Simulation summary

| formula | space group | theory | result |
|---|---|---|---|
| trigonal InGa₃P₃As | P3m1, no. 156 | PET-OMat-S (machine-learned potential) | volume of the unit cell 183.8 Å³; number of formula units Z 1; volume per atom 22.98 Å³ |
| cubic Ti₃TaC | Pm3̄m, no. 221 | vdW-DF-cx | volume of the unit cell 73.84 Å³; number of formula units Z 1 |
| cubic YPdAs | F4̄3m, no. 216 | PBEsol | volume of the unit cell 249.0 Å³; number of atoms in the cell 12 |
| monoclinic La₅Si₂O₁₂ | C2/m, no. 12 | HSEsol | volume of the unit cell 530.2 Å³; number of atoms in the cell 38 |
| monoclinic ZrTiS₄ | P2/m, no. 10 | optB88-vdW | volume of the unit cell 128.1 Å³; number of formula units Z 1 |
| monoclinic Cd₃HgZn₂Te₃Se₃ | Cm, no. 8 | r2SCAN+SOC | volume of the unit cell (Z = 2) 713.8 Å³ |
| tetragonal Ti₂Cu₃ | I4/mmm, no. 139 | PBEsol | volume of the unit cell (Z = 2) 133.9 Å³ |
| Ga4GeSb2Te | I-42m | HSE06+D3 | volume of the unit cell 426.1 Å³; number of formula units Z 2 |
| monoclinic Sc₃O₃(BO₃) | Cm, no. 8 | r2SCAN | volume of the unit cell 224.0 Å³; number of formula units Z 2 |
| orthorhombic BaPdS₂ | Cmcm, no. 63 | r2SCAN+rVV10 | volume of the unit cell 405.0 Å³; number of atoms in the cell 16; volume per atom 25.31 Å³ |
| monoclinic Rb₃Sr₂PuO₆ | C2/m, no. 12 | r2SCAN+U | volume of the unit cell 446.6 Å³; number of formula units Z 2 |
| SnMoS4 | Imma | PBEsol | volume of the unit cell 523.9 Å³; number of formula units Z 4; volume per atom 21.83 Å³ |
| orthorhombic Co₂Ni₃Si₁₀ | Immm, no. 71 | LDA | volume of the unit cell (30 atoms) 374.7 Å³ |
| tetragonal Sc₅Zn₃ | P4/mmm, no. 123 | r2SCAN | volume of the unit cell 161.7 Å³; number of formula units Z 1 |
| stannite Cu₂HgGeTe₄ | I4̄2m, no. 121 | r2SCAN+rVV10 | volume of the unit cell 450.7 Å³; number of atoms in the cell 16; volume per atom 28.17 Å³ |
| orthorhombic ordered Ba₀.₂₅Sr₀.₇₅S₀.₂₅Se₀.₇₅ | Pmmm, no. 47 | PET-MAD-S 1.6 (machine-learned potential) | volume of the unit cell 251.5 Å³; number of atoms in the cell 8 |
| tetragonal K₅Ir₈B₈ | I4/mmm, no. 139 | r2SCAN+rVV10 | volume of the unit cell 844.6 Å³; number of atoms in the cell 42 |
| A15 Ta₃Ge | Pm3̄n, no. 223 | r2SCAN | volume of the unit cell (Z = 2) 136.7 Å³; volume per atom 17.08 Å³ |
| ThCr2Si2-type BaCo2As2 | I4/mmm | PET-OMat-S (machine-learned potential) | volume of the unit cell (10 atoms) 200.0 Å³ |
| BePbS2 | P4/mmm | PET-OMat-S (machine-learned potential) | volume of the unit cell 84.39 Å³; number of atoms in the cell 4; volume per atom 21.10 Å³ |
| rhombohedral InAl₃P₄ | R3m, no. 160 | PET-OMAD-S (machine-learned potential) | volume of the unit cell (hexagonal axes) 518.8 Å³; number of formula units Z 3 |
| CsRbPdBiAs | Amm2 | LDA | volume of the unit cell (Z = 4) 656.7 Å³ |
| tetragonal In₂GaPAs₂ | I4̄m2, no. 119 | PBE+D3(BJ) | volume of the unit cell 307.2 Å³; number of atoms in the cell 12; volume per atom 25.60 Å³ |
| rock-salt magnesium monosulfide | - | r2SCAN+D3(BJ)-ATM | volume of the unit cell 138.8 Å³; number of formula units Z 4 |
| trigonal YInTe₃ | P3̄m1, no. 164 | optB86b-vdW | volume of the unit cell (10 atoms) 359.2 Å³ |
| orthorhombic Cu₂PtNiAl₄ | Fmm2, no. 42 | PBEsol | volume of the unit cell (Z = 8) 827.6 Å³ |
| rhombohedral ordered ScIn₀.₅Ga₀.₅O₃ | R3̄, no. 148 | AM05 | volume of the unit cell (hexagonal axes, 30 atoms) 369.0 Å³ |
| monoclinic Mg₃SSe₂ | Cc, no. 9 | r2SCAN | volume of the unit cell (24 atoms) 598.0 Å³ |
| triclinic Bi₂Ti₂V₂O₁₁ | P1, no. 1 | PBE+U | volume of the unit cell (17 atoms) 212.7 Å³ |
| orthorhombic ordered CsMg₀.₅Cd₀.₅Sb₀.₅As₀.₅ | I2₁2₁2₁, no. 24 | r2SCAN | volume of the unit cell 824.0 Å³; number of atoms in the cell 24 |
| Ti2O3(NO3)2 | P-1 | r2SCAN+U+rVV10 | volume of the unit cell 334.9 Å³; number of atoms in the cell 26; volume per atom 12.88 Å³ |
| YMgSi | I4/mmm | r2SCAN | volume of the unit cell 261.1 Å³; number of formula units Z 4 |